Simulation summary

Crystal, Space group, Functional, Result
C18H14CuN8, P-1, r2SCAN+rVV10, electron effective mass along the a axis 17 m0
monoclinic Ga2Mn3O8, "C2/m, monoclinic", r2SCAN+U, m_e* (3° from [10−1]) 2.9 m0; effective mass of electrons along the crystallographic b axis 3.6 m0; m_e* (29° from [101]) 8.7 m0
BaRh2F12, P-1, r2SCAN+rVV10, m_e* (18° from [110]) 11 m0; m_e* (19° from [1−10]) 19 m0
monoclinic Cu2S4Tl2Zr, "C2/m, monoclinic", r²SCAN, effective mass of electrons along the crystallographic b axis 0.34 m0; electron effective mass at 21° from the c axis 0.59 m0; m_e* (7° from [101]) 3.2 m0
tetragonal AgLiO4S, "I-4, tetragonal", r²SCAN, electron effective mass in the ab plane 0.64 m0; m_e* along c 0.62 m0
trigonal AsCr2HK2O10, "P32, trigonal", r²SCAN, electron effective mass in the ab plane 11 m0; m_e* along c 9.3 m0
rhombohedral HgI6NpTl2, "R3, rhombohedral", r2SCAN+rVV10, electron effective mass in the ab plane 13 m0; m_e* along c 25 m0
monoclinic C12H9ClN4Pt, "C2/c, monoclinic", r2SCAN+rVV10, effective electron mass at 3° to the a* axis 1.9 m0; electron effective mass at 3° from the c axis 5.0 m0
Li3Mg2AuO6, C2/m, r²SCAN, m_e* (5° from [101]) 0.98 m0; effective mass of electrons along the crystallographic b axis 3.5 m0; m_e* (5° from [10−1]) 8.1 m0
triclinic Cl6FeSnTl2, "P-1, triclinic", r2SCAN+U+rVV10, m_e* (14° from [101]) 1.7 m0; m_e* at 9° from the (010) plane normal 1.9 m0; m_e* (11° from [10−1]) 2.2 m0
triclinic C13H7ClF3NO2S, "P-1, triclinic", r2SCAN+rVV10, m_e* (2° from [110]) 2.4 m0
orthorhombic C3H9F6N3O2V2, "P2221, orthorhombic", r2SCAN+U+rVV10, electron effective mass along the a axis 2.7 m0
monoclinic Cr3GaSe5, "C2/m, monoclinic", r²SCAN, effective mass of electrons along the crystallographic b axis 2.0 m0; m_e* (10° from [100]) 2.3 m0; electron effective mass m_e* at 10° from the (001) normal 5.6 m0
Rb2NiBr5, I4mm, r2SCAN+U+rVV10, electron effective mass in the ab plane 1.1 m0; m_e* along c 17 m0
tetragonal BaF6Sr2, "I4/mmm, tetragonal", r²SCAN, electron effective mass in the ab plane 0.56 m0; m_e* along c 0.76 m0
K2NiZr2F12·6H2O, P21/c, r2SCAN+U, m_e* (8° from [100]) 21 m0